Computed values

monoclinic NaPH₂S₄ (P2₁, no. 4); DFT-r2SCAN; heat of formation -0.48 eV/atom
tetragonal Ta₂CoNi₂ (I4/mmm, no. 139); DFT-r2SCAN; heat of formation -0.26 eV/atom
tetragonal Na₂ZnTiSe₄ (I4̄2m, no. 121), spin-paired calculation; r2SCAN+rVV10; heat of formation -1.14 eV/atom
hexagonal Ba₂CaGa₆ (P6/mmm, no. 191); DFT-r2SCAN; heat of formation -0.57 eV/atom
orthorhombic disulfur dibromide (Aea2, no. 41); r2SCAN+rVV10; heat of formation 0.01 eV/atom
orthorhombic MgHg₂Se₂S (Cmc2₁, no. 36); DFT-PBE; heat of formation -0.57 eV/atom
monoclinic TaNbV₂O₁₀ (P2₁/c, no. 14); r2SCAN+rVV10; heat of formation -2.78 eV/atom
hexagonal ErIrSn (P6̄2m, no. 189); DFT-r2SCAN; heat of formation -0.94 eV/atom